Simulation summary

* sapphire (aluminum(III) oxide), point defect Ta_Al: r²SCAN with HSE06 band edges (0/1-) thermodynamic transition level above the valence band edge 6.86 eV, (0/1-) thermodynamic transition level below the conduction band edge 1.24 eV, (1-/2-) thermodynamic transition level above the valence band edge 7.88 eV, (1-/2-) thermodynamic transition level below the conduction band edge 0.22 eV
* o-hafnium(IV) oxide (Pca2₁), Sc_Hf–Mg_Hf center: PBE0 (remark: the host may rearrange around Mg_Hf–Sc_Hf(+1)) (1+/0) thermodynamic transition level above the valence band edge 0.88 eV
* ilmenite-type MgSnO3 (R-3), Mg vacancy: HSE06 (remark: further charges may be stable) (1-/2-) thermodynamic transition level above the valence band edge 1.65 eV, (1-/2-) thermodynamic transition level below the conduction band edge 2.86 eV
* Ca2SiB2O7 (P-421m), B on Si's site: HSE06 (remark: further charges may be stable) (1+/0) thermodynamic transition level above the valence band edge 0.55 eV, (1+/0) thermodynamic transition level below the conduction band edge 7.17 eV, (0/1-) thermodynamic transition level above the valence band edge 0.97 eV, (0/1-) thermodynamic transition level below the conduction band edge 6.75 eV
* rhombohedral Bi2 Ge1 S4 (R3̄m), point defect V_Bi: r²SCAN+rVV10 with HSE06 band edges (remark: further charges may be stable; By its imaginary polar vibration the perfect crystal would distort at 0 K, and these numbers are for the undistorted form) (3+/3-) thermodynamic transition level above the valence band edge 0.35 eV, (3+/3-) thermodynamic transition level below the conduction band edge 0.87 eV
* pyrochlore Y2Ge2O7 (Fd-3m), interstitial O: r²SCAN with HSE06 band edges (2+/1+) thermodynamic transition level above the valence band edge 0.55 eV, (2+/1+) thermodynamic transition level below the conduction band edge 4.64 eV, (1+/0) thermodynamic transition level above the valence band edge 0.95 eV, (1+/0) thermodynamic transition level below the conduction band edge 4.24 eV, (0/1-) thermodynamic transition level above the valence band edge 2.76 eV, (0/1-) thermodynamic transition level below the conduction band edge 2.43 eV
* BaBiSe2F (P4/nmm), Se vacancy, site 2c at 0.25 0.25 0.8: HSE06 (remark: further charges may be stable; By its imaginary polar vibration the perfect crystal would distort at 0 K, and these numbers are for the undistorted form) (2+/1+) thermodynamic transition level above the valence band edge 1.05 eV, (2+/1+) thermodynamic transition level below the conduction band edge 0.00 eV, (1+/0) thermodynamic transition level above the valence band edge 1.05 eV, (1+/0) thermodynamic transition level below the conduction band edge 0.00 eV
* triclinic P1 S1 Sc1 Se3 (P1̄), point defect Sᵢ: DD-RSH-CAM (2+/0) thermodynamic transition level above the valence band edge 0.53 eV, (2+/0) thermodynamic transition level below the conduction band edge 1.82 eV
* InAsS3 (Cmc21), interstitial As: r²SCAN+rVV10 with HSE06 band edges (remark: further charges may be stable) (3+/1+) thermodynamic transition level above the valence band edge 0.77 eV, (3+/1+) thermodynamic transition level below the conduction band edge 0.73 eV, (1+/1-) thermodynamic transition level above the valence band edge 1.03 eV, (1+/1-) thermodynamic transition level below the conduction band edge 0.47 eV
* orthorhombic zinc beryllium telluride ZnBeTe₂ (Pmn2₁), point defect Mn_Zn: r²SCAN+rVV10 with HSE06 band edges (0/1-) thermodynamic transition level above the valence band edge 2.38 eV, (0/1-) thermodynamic transition level below the conduction band edge 0.19 eV
* tetragonal hafnium(IV) silicate (I4₁/amd), V_O–V_Hf center: HSE06 (remark: the host may rearrange around v_Hf–v_O(+2)) (2+/0) thermodynamic transition level above the valence band edge 1.20 eV, (2+/0) thermodynamic transition level below the conduction band edge 6.04 eV
* hexagonal zinc tungsten nitride ZnWN₂ (P6₃/mmc), point defect V_N: r²SCAN with HSE06 band edges (1+/0) thermodynamic transition level above the valence band edge 0.31 eV, (1+/0) thermodynamic transition level below the conduction band edge 0.65 eV, (0/1-) thermodynamic transition level above the valence band edge 0.47 eV, (0/1-) thermodynamic transition level below the conduction band edge 0.49 eV, (1-/2-) thermodynamic transition level above the valence band edge 0.86 eV, (1-/2-) thermodynamic transition level below the conduction band edge 0.09 eV